Simulation summary

Q: What does r²SCAN give for ZnIn₁₄Sn [P4/mmm]?
A: The total DOS at the Fermi energy calculated with SOC is 0.44 per eV per atom.

Task: estimate the r²SCAN result for Ti5Re4Ga [P4/mmm].
Answer: total DOS at the Fermi energy calculated with SOC 0.58 per eV per atom

Q: What does r²SCAN give for Pd₁₂Cu₃Sn [P4/mmm]?
A: The total DOS at the Fermi energy calculated with SOC is 1.04 per eV per atom.

Task: estimate the r²SCAN result for Ta₆CoAs₂ [P-62m].
Answer: total DOS at the Fermi energy calculated with SOC 0.76 per eV per atom

Task: estimate the r²SCAN result for Ca3Ni6PdPt2 [R-3m].
Answer: total DOS at the Fermi energy calculated with SOC 0.60 per eV per atom

Task: estimate the r2SCAN+rVV10 result for U3TiSb5 [P63/mcm].
Answer: total DOS at the Fermi energy calculated with SOC 0.68 per eV per atom

Task: estimate the r²SCAN result for ordered Ba₀.₅Sr₀.₅Ir [Amm2].
Answer: total DOS at the Fermi energy calculated with SOC 0.44 per eV per atom

Task: estimate the r²SCAN result for ScNiSn₂ [Cmcm].
Answer: total DOS at the Fermi energy calculated with SOC 0.42 per eV per atom

Q: What does r2SCAN+rVV10 give for Y₆CTe₅ [C2/m]?
A: The total DOS at the Fermi energy calculated with SOC is 0.56 per eV per atom.

Task: estimate the r²SCAN result for MgPdTe [F-43m].
Answer: total DOS at the Fermi energy calculated with SOC 0.04 per eV per atom

Task: estimate the r²SCAN result for LaMg5Pt2 [Immm].
Answer: total DOS at the Fermi energy calculated with SOC 0.52 per eV per atom and spin-orbit-corrected cohesive energy E_coh 3.50 eV per atom

Task: estimate the r²SCAN result for La₄AgAu₃ [Pm].
Answer: total DOS at the Fermi energy calculated with SOC 0.67 per eV per atom